First-principles data

formula; symmetry; system; functional; result
cubic Rb3Bi; Fm-3m; -; SevenNet-0 (machine-learned potential); formation energy -0.3 eV/atom
Al4SbAs3; P-43m; Si on Al's site; r2SCAN+rVV10 with HSE06 band edges; "transition level above valence band (+1/0) 1.33 eV; transition level below conduction band (+1/0) 0.03 eV"
O9 Pb3 Ti2 Zr1; Cm; nitrogen dopant on an oxygen site (N_O), site 4b at 0.2 0.25 -0.03; r2SCAN with HSE06 band edges; "transition level below conduction band (+3/+2) 2.99 eV; transition level above valence band (+2/-1) 0.88 eV; transition level below conduction band (+2/-1) 2.51 eV"
Ga2 Mg1 O6 Ti1; R3; -; DFT (r2SCAN); "elastic constant (C11) 356 GPa; elastic constant (C12) 169 GPa; elastic constant (C13) 119 GPa; elastic constant (C33) 330 GPa; elastic constant (C44) 80.3 GPa; elastic constant (C14) 21.3 GPa"
Mg1 O6 Ra1 Sr1 W1; F-43m; -; DFT (r2SCAN); "electrons per atom (filled shells, W 5d) 3.1; band centre from the valence band top (filled shells, W 5d) -3.98 eV; electrons per atom (filled shells, O 2p) 5.1; band centre from the valence band top (filled shells, O 2p) -1.99 eV"
F5 Ni1 Sr1; C2/c; -; r2SCAN+U; "field gradient Vzz (Sr) 1.21 ×10²¹ V/m²; field gradient's asymmetry (Sr) 0.32; quadrupole coupling size (Sr) 8.93 MHz; highest NQR line (Sr) 1.48 MHz; field gradient Vzz (Ni) -9.35 ×10²¹ V/m²; field gradient's asymmetry (Ni) 0.50"
Rb2CuMnI6; Cm; -; r2SCAN+U+rVV10; "plasma frequency 0.29 eV; rms Fermi velocity 1.30 ×10⁵ m/s; resistivity times mean free path 868 ×10⁻¹⁶ Ω m²; lowest plasma frequency 0.16 eV; highest plasma frequency 0.35 eV; resistivity times mean free path along best axis 621 ×10⁻¹⁶ Ω m²"
C1 Ni6 Zn2; P4/mmm; -; hybrid DFT (HSE06); sizes of the largest moments within atomic spheres (Ni) 0.68 μB